Simulation summary

When cubic BaO(100) with a fluorite-type NiSi2(110) overlayer is calculated with r2SCAN+rVV10, the shortest distance across is 3.39 Å and the interface dipole is 1.39 eV.